| crystal | space group | functional | polycrystalline longitudinal sound velocity [km/s] | polycrystalline shear wave velocity [km/s] | Debye characteristic temperature from elastic data [K] |
|---|---|---|---|---|---|
| cubic strontium calcium gold antimonide SrCaAuSb | F-43m | PET-OMAD-S (machine-learned potential) | 3.313 | 1.811 | 200.0 |
| orthorhombic zirconium iron arsenide Zr4Fe2As3 | Amm2 | r2SCAN | 5.645 | 3.191 | 408.3 |